Calculated properties

1. Mg5Zn (space group R32, #155): PET-OMAD-S (machine-learned potential) cell volume V (hexagonal axes, Z = 3) 370.9 Å³
2. In3PAsSb (space group Cm, #8): PBEsol cell volume V 350.6 Å³, number of atoms in the cell 12
3. ScNiPdSn (space group F-43m, #216): r2SCAN cell volume V 261.1 Å³, number of atoms in the cell 16
4. SnGe (space group P2, #3): PET-MAD-S 1.6 (machine-learned potential) cell volume V 187.0 Å³, number of formula units Z 4
5. BaNbMnSb2 (space group I-4m2, #119): PBEsol cell volume V 255.2 Å³, number of atoms in the cell 10
6. YHf2NbC2N2 (space group R-3m, #166): r2SCAN cell volume V (hexagonal axes) 296.9 Å³, number of atoms in the cell 24
7. NaAgB2C2 (space group P-3m1, #164): PET-OMat-S (machine-learned potential) cell volume V 59.25 Å³, number of atoms in the cell 6
8. lithium hexafluorostannate (space group P-31m, #162): HSE06 cell volume V (Z = 1) 97.83 Å³
9. ordered Zr0.25Ti0.75O2 (space group Cm, #8): rigid-ion Morse (force field) cell volume V (24 atoms) 292.8 Å³
10. titanium diselenide (space group R3m, #160): LDA cell volume V (hexagonal axes) 184.1 Å³, number of formula units Z 3
11. B1 cadmium(II) oxide: rev-vdW-DF2 cell volume V (8 atoms) 106.7 Å³, volume per atom 13.34 Å³
12. SnCuO2 (space group P4mm): optB86b-vdW+U cell volume V 61.92 Å³, number of formula units Z 1, volume per atom 15.48 Å³
13. MgCuN (space group P42/mmc, #131): PBEsol cell volume V (Z = 2) 73.25 Å³
14. KTaB2O6 (space group Pmn21, #31): r2SCAN cell volume V 269.8 Å³, number of atoms in the cell 20
15. BaSr3Pt4Ni4 (space group Pmm2): r2SCAN cell volume V (12 atoms) 223.3 Å³
16. ZrMoCN (space group R3m, #160): PBE cell volume V (hexagonal axes) 135.8 Å³, number of formula units Z 3